Crystal, Space group, System, Functional, Remark, Energy difference ΔE relative to the ferromagnetically initialised solution [meV per Cr atom]
CsRbMgCrH6, "P3m1, #156", ferromagnetic (0001) planes stacked antiferromagnetically, HSEsol, doubtful: it includes the strain energy of another functional's geometry, -1.79
CrPt9Ag2, "P4/mmm, #123", ferromagnetic (110) planes stacked antiferromagnetically, DFT (r2SCAN), doubtful, -26.27